{"formula": "YTlB2O6", "sg": "R-3", "xc": "mBEEF", "unit-cell volume (hexagonal axes) [Å³]": 355.3, "number of atoms in the cell": 30}
{"formula": "Zr5Cr intermetallic", "sg": "Cmmm", "xc": "PBEsol", "remark": "doubtful: it relaxed to a cell whose proportions differ from the given one's by over 8%", "unit-cell volume (Z = 2) [Å³]": 243.7}